First-principles data

- Ce4Ni15Al5 in Amm2: r²SCAN atomic volume 14.3 Å³/atom
- VNb2N3 in P-6m2: r²SCAN total magnetic moment per atom 0.00 μB/atom
- Mo4SrNa3O12 in Im-3m: r²SCAN total magnetic moment per atom 0.04 μB/atom
- UPtGe in Imm2: r²SCAN crystal density 13.96 g cm⁻³, energy above the lowest-energy combination of other phases -104 meV/atom, cohesive energy per atom 5.88 eV per atom, electronic density of states at the Fermi level N(EF) 0.47 per eV per atom